First-principles data

At the r2SCAN+U level, AgBiNiF6 in P-31c (remark: has imaginary modes; without LO-TO splitting) shows a highest zone-center phonon frequency of 426 cm-1.
At the r2SCAN shifted to the HSE06 gap level, Sm5Nb2O12 in C2/m shows a refractive index at 589 nm (along b) of 1.36, a refractive index at 589 nm (along c) of 1.63 and a refractive index at 589 nm (perpendicular to the bc plane) of 2.16.
At the GGA-PBEsol level, Cd4Se3Te in P3m1 shows a lowest optical phonon at the zone centre (negative if imaginary) of 24.02 cm⁻¹, a mean lattice thermal conductivity at 300 K of 4.294 W/(m K), a lattice thermal conductivity across the c axis at 300 K of 4.391 W/(m K), a lattice thermal conductivity along the c axis at 300 K of 4.100 W/(m K) and a mean lattice thermal conductivity at 300 K with a single isotope of each element of 4.363 W/(m K).
According to r2SCAN + spin-orbit coupling, electrons in strontium platinum oxide (SrPtO3) in Cmcm (remark: The undoped crystal's own electrons and holes change the coefficient by 10 μV/K or more up to 10¹⁸ per cm³ at 900 K, and the second set's often at heavier doping and lower temperature too. Those values hang on the gap, and on giving electrons and holes the same relaxation time. r2SCAN usually makes a gap too narrow. HSE06 gives these bands a gap of 2.86 eV) has a highest power factor over relaxation time (300 K) of 27 ×10¹⁰ W/(m K² s), a highest power factor over relaxation time (600 K) of 54 ×10¹⁰ W/(m K² s) and a highest power factor over relaxation time (900 K) of 68 ×10¹⁰ W/(m K² s).
According to r2SCAN+rVV10, potassium copper indium selenide (K4CuIn5Se10) in P-1 has a bulk modulus of 23 GPa.
At the HSE06 + spin-orbit coupling level, electrons in tantalum nickel sulfide (Ta2Ni3S8) in Pbam shows a highest power factor over relaxation time (300 K) of 12 ×10¹⁰ W/(m K² s), a highest power factor over relaxation time (600 K) of 25 ×10¹⁰ W/(m K² s) and a highest power factor over relaxation time (900 K) of 37 ×10¹⁰ W/(m K² s).
At the r²SCAN level, cesium chromium selenide (CsCr5Se8) in C2/m (at 600 K) shows a median free path (heat carriers) of 10 nm, a median speed (heat carriers) of 2.0 km/s and a median lifetime (heat carriers) of 5.0 ps.
According to r²SCAN, yttrium vanadium manganese germanide (YVMnGe2) in I-4m2 has a magnetisation of 0.11 T and a spin polarisation at Fermi level of -55 %.
According to r2SCANh, CuGa3As2Te2 in P-4m2 has a calculated band gap of 0.90 eV.
At the r²SCAN level, Li2NbO3 in C2/m shows a volume of 9.5 Å³/atom.
At the GGA-PBE level, chromium silicide (CrSi) in P213 shows a formation energy of -0.29 eV/atom. Measurements on it find a formation enthalpy of -12.7 kcal/mol (298 K).
At the r2SCAN+rVV10 level, Si2C2H3Cl5 in P-1 shows a band centre from the valence band top (filled shells, Cl 3p) of -2.32 eV.